{"formula": "NaSr2SiI", "sg": "P4mm", "xc": "PBEsol+D3(BJ)", "volume of the conventional unit cell [Å³]": 196.2, "number of atoms in the cell": 5}
{"formula": "ZnGeP2S6", "sg": "R3", "xc": "r2SCAN+D4", "volume of the conventional unit cell (hexagonal axes, Z = 3) [Å³]": 667.2}
{"formula": "KGeTe3", "sg": "P-1", "xc": "r2SCAN+rVV10", "volume of the conventional unit cell (Z = 2) [Å³]": 354.8}
{"formula": "indium aluminum selenide InAlSe3", "sg": "R3m", "xc": "r2SCAN+rVV10", "volume of the conventional unit cell (hexagonal axes) [Å³]": 379.8, "number of atoms in the cell": 15, "volume per atom [Å³]": 25.32}
{"formula": "Mo4CrMn3 intermetallic", "sg": "P4/mmm", "xc": "PBEsol", "volume of the conventional unit cell [Å³]": 103.9, "number of formula units Z": 1}
{"formula": "Cd2SSe", "sg": "R3m", "xc": "PBE", "volume of the conventional unit cell (hexagonal axes) [Å³]": 334.9, "number of formula units Z": 3}
{"formula": "Hg2Sn2STe3", "sg": "Pmmm", "xc": "r2SCAN", "volume of the conventional unit cell [Å³]": 226.5, "number of formula units Z": 1}
{"formula": "Fe3Pt2PdNi6 intermetallic", "sg": "Pmm2", "xc": "PBEsol", "volume of the conventional unit cell [Å³]": 142.7, "number of atoms in the cell": 12, "volume per atom [Å³]": 11.89}
{"formula": "VMo3", "sg": "Fm-3m", "xc": "TPSS", "volume of the conventional unit cell (16 atoms) [Å³]": 240.1}
{"formula": "zirconium niobium molybdenum sulfide ZrNbMo2S8", "sg": "P-6m2", "xc": "r2SCAN+D3(BJ)", "volume of the conventional unit cell (12 atoms) [Å³]": 231.6}
{"formula": "Au5Sn4 intermetallic", "sg": "I4/m", "xc": "PBEsol", "volume of the conventional unit cell [Å³]": 422.5, "number of formula units Z": 2}
{"formula": "rubidium sodium sulfide RbNaS", "sg": "P4/nmm", "xc": "PBEsol", "volume of the conventional unit cell (Z = 2) [Å³]": 163.0}